DFT results

Ba<sub>3</sub>ZnAl<sub>4</sub> in P6<sub>3</sub>mc, hexagonal, (0001) surface / r²SCAN / surface energy: 0.50 J/m2
WO<sub>3</sub> in R3c, rhombohedral, (11-20) surface / r²SCAN+rVV10 / surface energy: 1.29 J/m2
CaAgO<sub>2</sub> in Cmme, orthorhombic, (201) surface, O termination above Ca<sub>2</sub>Ag<sub>2</sub>O<sub>2</sub> / r²SCAN / surface energy: 0.73 J/m2
Tl<sub>2</sub>Cu<sub>2</sub>HfS<sub>4</sub> in C2/m, monoclinic, (010) surface, 7.4 Å thick / PET-MAD-S 1.6 (machine-learned potential) / surface energy: 0.46 J/m2